xenotime-type lutetium(III) phosphate by MACE-MPA-0+D3(BJ) (machine-learned potential) => cell volume V 274.2 Å³, number of atoms in the cell 24
Ge2 Pt1 Tb2 [C2/m] by PBE => cell volume V 425.8 Å³, number of formula units Z 4
P2 Pr1 Zn2 [P-3m1] by r2SCAN => cell volume V 98.40 Å³, number of formula units Z 1
Ti4 W1 [I4/m] by r2SCAN+rVV10 => cell volume V 167.6 Å³, number of formula units Z 2
cobalt digermanide (CoGe₂) [Fm-3m] by r2SCAN => cell volume V 175.7 Å³, number of atoms in the cell 12, volume per atom 14.64 Å³
lithium tetrafluoroaurate (LiAuF₄) [P4₂/m] by r2SCAN+rVV10 => cell volume V 163.6 Å³, number of formula units Z 2, volume per atom 13.63 Å³
S2 Sb1 Sc1 [P1] by HSE06 => cell volume V (Z = 2) 202.1 Å³
2H-copper(I) gallium oxide by PBEsol => cell volume V 87.54 Å³, number of formula units Z 2, volume per atom 10.94 Å³
Al2 B3 N5 [I-4m2] by r2SCAN => cell volume V 151.2 Å³, number of formula units Z 2
KFe2Al9 [P6/mmm] by PBE => cell volume V (Z = 1) 218.2 Å³
Ag1 Cl6 Fe1 Rb2 [R-3m] by r2SCAN+rVV10 => cell volume V (hexagonal axes) 1566 Å³, number of formula units Z 6, volume per atom 26.10 Å³
barium orthoborate (Ba₃(BO₃)₂) [Pnnm] by r2SCAN => cell volume V 376.0 Å³, number of atoms in the cell 22, volume per atom 17.09 Å³
PNS [P32] by r2SCAN => cell volume V (Z = 3) 147.1 Å³
K5V3F20 [P-1] by r2SCAN => cell volume V (28 atoms) 404.0 Å³
B1 Ga2 Mn2 Y2 [C2/m] by PBEsol => cell volume V 227.4 Å³, number of formula units Z 2
PbPo [Fm-3m] by r2SCAN+rVV10 => cell volume V 290.6 Å³, number of atoms in the cell 8
rock-salt tantalum(IV) carbide [Fm-3m] by PBE => cell volume V 89.82 Å³, number of formula units Z 4
B2 N3 Sb1 [Fmm2] by rev-vdW-DF2 => cell volume V (Z = 4) 271.1 Å³, volume per atom 11.29 Å³
Fe6 Ge4 Si2 Ti1 [P6/mmm] by HSE06 (remark: doubtful: this method may have relaxed the cell to another structure than the given one) => cell volume V 179.8 Å³, number of atoms in the cell 13
In1 Na4 S8 Sc1 Y2 [C2/m] by r2SCAN => cell volume V 690.4 Å³, number of atoms in the cell 32
In1 La8 Mg2 [C2/m] by PBEsol => cell volume V (Z = 2) 707.1 Å³, volume per atom 32.14 Å³
B2 Ru3 Sm1 [P6/mmm] by PBE => cell volume V 80.58 Å³, number of formula units Z 1, volume per atom 13.43 Å³
C3 Tl2 Zr4 [R-3m] by r2SCAN => cell volume V (hexagonal axes) 455.0 Å³, number of formula units Z 3
Ge2 P3 Sb1 Zn2 [C2] by PET-MAD-S 1.6 (machine-learned potential) => cell volume V (16 atoms) 349.3 Å³
ZrAuCuSn [F-43m] by MACE-MPA-0 (machine-learned potential) => cell volume V (16 atoms) 301.2 Å³
Nb1 O4 V1 [Cmmm] by BLYP => cell volume V (Z = 2) 138.4 Å³
Al1 Ga1 O3 [R3c] by PBEsol => cell volume V (hexagonal axes) 273.4 Å³, number of atoms in the cell 30
Ge1 Si7 [P-43m] by optB86b-vdW => cell volume V 164.9 Å³, number of formula units Z 1
Au2 Cl1 Cs3 [Immm] by vdW-DF3-opt1 => cell volume V 512.6 Å³, number of atoms in the cell 12
Al1 O1 Sc3 [P6₃/mmc] by MACE-MPA-0 (machine-learned potential) => cell volume V (10 atoms) 173.0 Å³
Er1 Rh2 Si2 [I4/mmm] by PBE => cell volume V 162.8 Å³, number of atoms in the cell 10
Ag2 Be1 Ge1 Se4 [Ama2] by MACE-MPA-0 (machine-learned potential) => cell volume V (Z = 4) 772.9 Å³